Computed values

We ran PBEsol+DMFT on WVS4 (space group #35) and found that its Sommerfeld constant is 7.848 mJ/(mol K²). We ran PBEsol+DMFT on MoSn3S2Se6 (space group #156) and found that its Sommerfeld constant is 9.98 mJ/(mol K²). We ran PBEsol+DMFT on TaMoSi2C4 (space group #156) and found that its Sommerfeld constant is 7.464 mJ/(mol K²). When W2VC2Si (space group #38) is calculated with PBEsol+DMFT, the Sommerfeld constant is 7.362 mJ/(mol K²).